Calculated properties

Calculations on TiWMn<sub>2</sub> [P4/mmm, no. 123] with r2SCAN yield an absorption of a small sphere in water (400 to 700 nm) of 6.7 μm²/μm³ and an absorption of a small sphere in water (700 to 1350 nm) of 1.9 μm²/μm³.
Calculations on chromium vanadate [C2/m, no. 12] with r2SCAN+U (remark: without scattering by spins) yield a lattice thermal conductivity along a at 300 K by the Boltzmann equation in r2SCAN+U of 9.36 W/(m K), a lattice thermal conductivity along b at 300 K by the Boltzmann equation in r2SCAN+U of 19.28 W/(m K), a lattice thermal conductivity along c at 300 K by the Boltzmann equation in r2SCAN+U of 11.58 W/(m K), a lattice thermal conductivity in its best direction at 300 K by the Boltzmann equation in r2SCAN+U of 19.28 W/(m K) and a mean lattice thermal conductivity with one isotope of each element at 300 K by the Boltzmann equation in r2SCAN+U of 13.42 W/(m K).
With r2SCAN, we obtain for BaMnRhO<sub>6</sub> [P312, no. 149] a mean on site force constant (Ba) of 74 N/m, a mean on site force constant (Mn) of 366 N/m, a mean on site force constant (Rh) of 589 N/m and a mean on site force constant (O) of 198 N/m.
With r2SCAN, we obtain for V2CrFe [Fm-3m] a lattice constant a of 5.730 Å, a density of 7.406 g/cm³, a mean distance to the nearest neighbour of 2.481 Å, a shortest distance from V to its first shell of neighbours of 2.481 Å and a longest distance from V to its first shell of neighbours of 2.481 Å.
Calculations on the (010) Y<sub>2</sub>SSe<sub>2</sub> surface [Immm, no. 71] (11.2 Å film) with HSE06 yield a mean distance to the nearest neighbour of 2.748 Å, a distance between the film's outermost nuclei of 8.959 Å and a shortest distance between two atoms of 2.721 Å.
Calculations on La<sub>2</sub>YO<sub>3</sub> [P-3m1, no. 164] (+2.4% biaxial strain in the (0001) plane) with HSE06 yield a lowest optical phonon at the zone centre (negative if imaginary) of 107.6 cm⁻¹.
With r2SCAN, we obtain for ZrTiTaNb [F-43m] a volume of 19 Å³/atom.
Calculations on In<sub>3</sub>GaAl<sub>2</sub>P<sub>6</sub> [Pmm2, no. 25] with PBEsol yield a formation energy of -0.3 eV/atom.
Calculations on NbSn [P2<sub>1</sub>3, no. 198] with LDA yield a calculated band gap of 0.0 eV.
With r2SCAN + spin-orbit coupling, we obtain for C<sub>8</sub>H<sub>12</sub>Cl<sub>4</sub>N<sub>4</sub>S<sub>2</sub>Zn [P-1, no. 2] a r2SCAN gap with the coupling of 3.30 eV.
Calculations on Ni<sub>3</sub>Ag [Pmm2, no. 25] with r2SCAN yield a density of states within about 0.4 eV of the Fermi level of 1.065 states/eV per atom, a spin polarisation near the Fermi level of -71.44 % and a largest spin moment on one atom of 0.797 μB.
With r2SCAN+rVV10, we obtain for C<sub>8</sub>H<sub>10</sub>Mn<sub>3</sub>N<sub>8</sub>O<sub>10</sub> [P2<sub>1</sub>/c, no. 14] an energy above hull of 143 meV/atom, a cohesive energy of 4.91 eV/atom and a density of 2.33 g/cm³.
Calculations on C<sub>26</sub>H<sub>30</sub>Cu<sub>2</sub>N<sub>4</sub>O<sub>10</sub> [P-1, no. 2] with r2SCAN+rVV10 yield a Curie Weiss temperature of -105 K.
Calculations on the InAs/In<sub>0.25</sub>Al<sub>0.75</sub>As<sub>0.5</sub>Sb<sub>0.5</sub> heterojunction, coherently strained to (001)-oriented InP with HSE06 + spin-orbit coupling yield an electron barrier from the first layer into the second of 1.14 eV, a hole barrier from the first layer into the second of -0.0152 eV, a calculated first layer's gap of 0.319 eV and a calculated second layer's gap of 1.44 eV.
Calculations on the (110) MnAuSb surface [F-43m, no. 216] (terminated by MnAuSb over MnAuSb) with r2SCAN yield a tensile surface stress averaged over directions of 0.1 N/m.
With r2SCAN+rVV10 with HSE06 band edges, we obtain for Be on B's site in h-BN [P63/mmc] (in the growth that favours it most) (remark: further charges may be stable) a formation energy with Fermi level at valence band top (charge 0) of 3.00 eV and a formation energy with Fermi level at valence band top (charge -1) of 4.25 eV.
Calculations on Na<sub>3</sub>IrH<sub>6</sub> [Pnma, no. 62] with r2SCAN yield an elastic constant (C44) of 20.6 GPa, an elastic constant (C55) of 17.5 GPa and an elastic constant (C66) of 12.4 GPa.
Calculations on BaAu<sub>12</sub>Ga<sub>6</sub> [R-3m, no. 166] with r2SCAN yield a field gradient Vzz (Ba) of -8.37 ×10²¹ V/m², a field gradient's asymmetry (Ba) of 0.00, a quadrupole coupling size (Ba) of 47.8 MHz, a highest NQR line (Ba) of 23.9 MHz, a field gradient Vzz (Ga) of 5.04 ×10²¹ V/m² and a field gradient's asymmetry (Ga) of 0.30.
Calculations on CaScPd<sub>6</sub> [P4/mmm, no. 123] with r2SCAN yield an elastic constant (C11) of 155 GPa, an elastic constant (C12) of 112 GPa, an elastic constant (C13) of 114 GPa, an elastic constant (C33) of 157 GPa, an elastic constant (C44) of 63.7 GPa and an elastic constant (C66) of 67.4 GPa.
Calculations on CdZrN<sub>2</sub> [P3m1, no. 156] with rSCAN yield a calculated smallest direct gap of 1.541 eV.
Calculations on SrYAgTe<sub>3</sub> [P2<sub>1</sub>/m, no. 11] (at 300 K) with r2SCAN+rVV10 yield a median speed (heat carriers along the best direction) of 1.2 km/s and a median lifetime (heat carriers along the best direction) of 5.6 ps.
With r2SCAN, we obtain for CsY6Bi2Te5 [P3m1] a magnetic moment of 0.0 μB/atom.
With r2SCAN+rVV10, we obtain for TlYTe<sub>4</sub> [P4/nbm, no. 125] a bulk modulus of 37 GPa.
Calculations on Al-doped type-A NiSi<sub>2</sub>/Si(111) interface (Al on Si site) (1.95×10¹⁴ per cm²) with HSE06 (remark: an idealized interface; the same calculation in r2SCAN failed its lab check) yield an electron barrier of 0.84 eV and a hole barrier of 0.31 eV.